DFT results

Task: estimate the MACE-MPA-0 (machine-learned potential) result for CaCo2O6 (space group P-31m) (remark: doubtful: it relaxed to a cell whose proportions differ from the given one's by over 8%).
Answer: lowest zone-centre optic mode frequency (negative when imaginary) 124.3 cm-1

Task: estimate the r2SCAN meta-GGA result for BaZn2P2 (space group I4/mmm).
Answer: energy offset between the first and second valence bands 0.13 eV

Task: estimate the r2SCAN meta-GGA result for Ca2TiPt3Si4 (space group P-4m2).
Answer: worst-axis ρ0λ 55.7 ×10⁻¹⁶ Ω m²

Task: estimate the r2SCAN meta-GGA result for Ba6Mn5OS15 (space group C2221).
Answer: slope of Eg versus pressure -9.0 meV/GPa, computed band gap volume deformation potential 0.45 eV, computed hydrostatic deformation potential of the lowest direct gap (dE/d ln V) 0.91 eV, logarithmic derivative of the magnetic moment with respect to volume 0.42 and K 49.8 GPa